Computed values

1. rhombohedral TlFeF₆ (R3̄, no. 148): DFT-PBEsol maximum spin magnetic moment on a single atom 3.872 μ_B